{"compound": "Zr2TiO6", "space_group": "I4/mmm", "method": "DFT-PBEsol", "cell volume V (Z = 2) [Å³]": 185.0}
{"compound": "GaOF", "space_group": "#31", "method": "hybrid DFT (HSE06)", "cell volume V (Z = 2) [Å³]": 63.24, "volume per atom [Å³]": 10.54}
{"compound": "SnGeSi6", "space_group": "#6", "method": "HISS", "cell volume V [Å³]": 173.8, "number of formula units Z": 1, "volume per atom [Å³]": 21.72}
{"compound": "Ag-Sn compound AgSn", "space_group": "#141", "method": "DFT-PBEsol", "cell volume V (8 atoms) [Å³]": 167.5}